| Formula | Symmetry | lab value | Functional | Remark | E_form [eV per atom] |
|---|---|---|---|---|---|
| magnesium zinc cadmium oxide (MgZn2Cd4O7) | #44 | - | MACE-MPA-0 (machine-learned potential) | - | -1.48 |
| magnesium cerium ruthenium phosphide (MgCeRu2P2) | #164 | - | LDA | - | -0.78 |
| intermetallic Ti2Nb2AgCu5 | #99 | - | PET-OMat-S (machine-learned potential) | - | 0.04 |
| BaVF4 | Cmc21 | - | r²SCAN+U | - | -3.61 |
| Y3Sc3RhSi2 | P-62m | - | WC | - | -0.71 |
| intermetallic BaLaCu4 | #191 | - | AM05 | - | -0.01 |
| intermetallic CaNi2Pd2Al6 | #38 | - | r²SCAN-L | doubtful: it includes the strain energy of another functional's geometry | -0.62 |
| NiCO3 (nickel(II) carbonate) | #167 | formation enthalpy -694.5 kJ/mol (298.15 K) | vdW-DF3-opt2 | - | -1.24 |
| lanthanum gallium oxide (La3GaO) | #221 | - | r²SCAN+rVV10 | - | -1.55 |
| CaCuP | P63/mmc | - | r²SCAN | - | -1.00 |
| Ge3Sn2SeTe4 | Cm | - | PET-OMat-S (machine-learned potential) | - | -0.19 |
| cesium lithium mercury bromide (CsLiHg2Br6) | #148 | - | r²SCAN+rVV10 | - | -1.06 |
| Sc4NSe2S | P2/m | - | r²SCAN | - | -1.91 |
| MgMnPt4Al2 | R-3m | - | r²SCAN | - | -0.92 |
| ZnGe2P | Pmm2 | - | r²SCAN | - | -0.07 |
| zirconium molybdenum oxide (ZrMoO4) | #12 | - | r²SCAN+U | - | -2.88 |
| intermetallic CaMgCu2Ga2 | #164 | - | r²SCAN | - | -0.33 |
| sodium calcium uranium bromide (NaCaUBr6) | #163 | - | r²SCAN+U | - | -1.96 |
| CuLa16O16Se3S8 | #8 | - | r²SCAN | - | -3.11 |
| InPbCrF6 | P3 | - | LDA | - | -2.45 |
| argyrodite Li6O5PCl | - | - | r²SCAN | - | -2.36 |
| magnesium lead tin selenide (MgPb3Sn2Se6) | #156 | - | HSE06 | - | -0.64 |
| gallium vanadium oxide (Ga3VO7) | #160 | - | r²SCAN | - | -2.22 |
| Ag5In | R32 | - | OFR2 | doubtful: it includes the strain energy of another functional's geometry | -0.04 |
| GaInO2 | R-3m | - | LDA | doubtful: it includes the strain energy of another functional's geometry | -1.44 |
| Sr3(BO3)2 (strontium orthoborate) | #58 | - | r²SCAN | - | -3.04 |
| bismuth gold telluride (BiAuTe2) | #166 | - | LDA | doubtful: it includes the strain energy of another functional's geometry | 0.10 |
| magnesium lanthanum iron sulfide (MgLa2FeS6) | #148 | - | GGA-PBEsol | - | -1.43 |
| Bi6NiY5La2SrS2 | #160 | - | r²SCAN+rVV10 | - | -1.37 |
| lanthanum zinc platinum oxide (La2ZnPtO6) | #148 | - | r²SCAN | - | -2.45 |
| PbSe2 (lead diselenide) | #225 | - | SCAN | doubtful: it includes the strain energy of another functional's geometry | 0.18 |
| cadmium zinc oxide (CdZn2O3) | #9 | - | r²SCAN+rVV10 | - | -1.49 |